AlAu5Pd6 [Cmmm] by DFT-r2SCAN -> 4d orbital population per Pd atom (occupied states) 9.4, EF-referenced center of mass of the occupied Pd 4d partial DOS -2.38 eV, 5d orbital population per Au atom (occupied states) 9.7, EF-referenced center of mass of the occupied Au 5d partial DOS -3.94 eV, 3p orbital population per Al atom (occupied states) 2.0, EF-referenced center of mass of the occupied Al 3p partial DOS -4.04 eV
SnPd2Ba2 [Fdd2] by DFT-r2SCAN -> Bader partial charge averaged over Ba sites 1.19 e, Bader partial charge averaged over Pd sites -0.93 e, Bader partial charge averaged over Sn sites -0.51 e